## Sc4C3 [I-43d]
HSE06 results
HSE06 BTE lattice thermal conductivity κL in the best-conducting direction at room temperature: 11.75 W/(m K)
proportion of κ_lat remaining with grain-boundary scattering in 50 nm grains at room temperature (HSE06 hybrid functional): 66.8 %

## NbCo6Al5 [Cmmm]
r²SCAN results
worst-axis ρ0λ: 79.5 ×10⁻¹⁶ Ω m²